Calculated properties

With r2SCAN + spin-orbit coupling, we obtain for cubic HfS2 (hafnium disulfide) (space group Fd-3m, No. 227) a valence-band spin-orbit splitting ΔSO of 0.17 eV, a magnitude of the valence-band spin splitting of 0.00 meV, a valence-band spin-splitting coefficient α of 0.00 eV Å, a conduction-electron spin splitting of 0.00 meV and a spin-splitting coefficient α for conduction electrons of 0.00 eV Å.